Calculated properties

With PBEsol, we obtain for PdSn<sub>2</sub> (Fm-3m) (+3% uniaxial strain along [001]) (remark: without LO-TO splitting) a highest zone-center phonon frequency of 142 cm-1.
Calculations on BaPdCuGa2 (P4/nmm) with r²SCAN yield an electrons per atom (filled shells, Ga 4s) of 1.4, a band centre from the Fermi level (filled shells, Ga 4s) of -6.09 eV, an electrons per atom (filled shells, Ga 4p) of 2.4 and a band centre from the Fermi level (filled shells, Ga 4p) of -2.49 eV.
Calculations on SbSn<sub>4</sub>Te<sub>7</sub> (P-3m1) with r2SCAN+rVV10 yield a shear modulus of 9.8 GPa, a Young's modulus of 26.7 GPa, a Poisson ratio of 0.37, a density of 6.43 g/cm³, a hydrostatic bulk modulus of 32.4 GPa and a universal anisotropy index of 3.0.
Calculations on Co<sub>2</sub>YZr<sub>2</sub> (I4/mmm) with r²SCAN yield a mean Bader charge (Y) of 1.56 e, a mean Bader charge (Zr) of 1.00 e and a mean Bader charge (Co) of -1.78 e.
Calculations on Ni3Al2Si3 (R-3m) with r²SCAN yield a shear modulus of 103 GPa and a Young's modulus of 256 GPa.
With r2SCAN+rVV10, we obtain for Fd-3m SrPd2(110) on Fm-3m CeO2(110) (remark: this method failed a lab check: work of separation) a work of separation of 1.87 J/m².
With r²SCAN, we obtain for AgGeSiP3 (Cm) a nearest neighbours (Si–P) of 2.19 Å, a nearest neighbours (Ge–P) of 2.28 Å and a nearest neighbours (Ag–P) of 2.46 Å.
With r²SCAN, we obtain for CaMg<sub>4</sub>Pt<sub>2</sub>Sr (Amm2) a field gradient Vzz (Sr) of 6.05 ×10²¹ V/m², a field gradient's asymmetry (Sr) of 0.86, a quadrupole coupling size (Sr) of 44.7 MHz, a highest NQR line (Sr) of 6.97 MHz, a field gradient Vzz (Ca) of 3.18 ×10²¹ V/m² and a field gradient's asymmetry (Ca) of 0.84.
With r2SCAN+rVV10, we obtain for At<sub>5</sub>Ba<sub>2</sub>Cs (Immm) a field gradient Vzz (Cs) of -2.62 ×10²¹ V/m², a field gradient's asymmetry (Cs) of 0.45, a quadrupole coupling size (Cs) of 0.217 MHz, a highest NQR line (Cs) of 0.046 MHz, a field gradient Vzz (Ba) of -4.16 ×10²¹ V/m² and a field gradient's asymmetry (Ba) of 0.83.
Calculations on BaCoO<sub>8</sub>V<sub>2</sub> (P-3) with r2SCAN+U yield an energy above hull of 83 meV/atom and a density of 4.35 g/cm³.
Calculations on AuLa<sub>4</sub>Ni<sub>3</sub> (Pmm2) with r²SCAN yield a volume of 24.0 Å³/atom.
With r2SCAN+rVV10, we obtain for Ga<sub>2</sub>Mg<sub>2</sub>Se<sub>5</sub> (P-3m1) a rms displacement at 298 K (Mg, c) of 0.120 Å, a rms displacement at 298 K (Mg, perpendicular to c) of 0.117 Å, a rms displacement at 298 K (Ga, c) of 0.108 Å, a rms displacement at 298 K (Ga, perpendicular to c) of 0.104 Å, a rms displacement at 298 K (Se, c) of 0.103 Å and a rms displacement at 298 K (Se, perpendicular to c) of 0.104 Å.